Calculated properties

With r²SCAN+rVV10, we obtain for In2USnCl8 [P-1] a U local moment of 1.87 μB.

Calculations on Na2Mn(CO3)(PO4) [P21/m] with r²SCAN+U yield a Mn local moment of 3.44 μB.

With r²SCAN+rVV10, we obtain for Rb4YNp3S8 [R-3m] a Np local moment of 3.65 μB.

Calculations on Sc12MgCo6 [Im-3] with r2SCAN yield a Sc local moment of 0.16 μB, a Mg local moment of 0.13 μB and a Co local moment of -0.77 μB.

With r²SCAN+rVV10, we obtain for CuVP2S6 [P1] a V local moment of 1.72 μB.

Calculations on AgTcF6 [R-3] with r2SCAN yield an Ag local moment of -0.20 μB, a Tc local moment of 1.30 μB and a F local moment of 0.04 μB.

Calculations on SrLa2Co [R-3m] with r2SCAN yield a Sr local moment of 0.08 μB and a Co local moment of 0.09 μB.

Calculations on CsCeSeS [P-6m2] with r²SCAN+rVV10 yield a Ce local moment of 1.00 μB.

With r2SCAN, we obtain for SrScRh6B4 [Pmmm] a Sc local moment of 0.21 μB.

Calculations on Na3MnNp2Se6 [C2/m] with r²SCAN+rVV10 yield a Mn local moment of 4.48 μB.

With r²SCAN+U+rVV10, we obtain for Cs2Cu3PuCl12 [C2/m] a Pu local moment of 3.86 μB.

Calculations on Ni3Pt4Zn [I4/mmm] with r2SCAN yield a Pt local moment of 0.29 μB.

Calculations on K2AgMnBr6 [P21/c] with r²SCAN+U+rVV10 yield an Ag local moment of -0.18 μB and a Mn local moment of 4.30 μB.

With r²SCAN+U, we obtain for AgPuSnCl6 [P-31c] a Pu local moment of 4.73 μB.

Calculations on CoNi14Rh [Amm2] with r2SCAN yield a Co local moment of 2.06 μB and a Rh local moment of 0.78 μB.

Calculations on Na2LiGdI6 [C2] with r²SCAN+rVV10 yield a Gd local moment of 7.01 μB.

With r2SCAN, we obtain for Ti2Nb2In [C2/m] a Ti local moment of 0.89 μB, a Nb local moment of -0.05 μB and an In local moment of -0.03 μB.

Calculations on HfTi5Pd6 [Cmmm] with r2SCAN yield a Hf local moment of -0.13 μB.

Calculations on NiP2O7 [P-1] with r²SCAN+U yield a Ni local moment of 1.85 μB.

With r²SCAN+rVV10, we obtain for Ba6PdN [C2/m] a N local moment of 0.05 μB.

Calculations on Ni4AmO8 [C2/m] with r²SCAN+U yield an Am local moment of 4.83 μB.

With r2SCAN, we obtain for V10Fe [C2/m] a Fe local moment of -1.57 μB.